Task: estimate the PBEsol result for Cu7AgO4 (space group C2/m) (remark: doubtful: the cell and its end members may not have kept one structure).
Answer: mixing energy relative to Cu2O and Ag2O in the Cmcm structure 6.564 meV atom⁻¹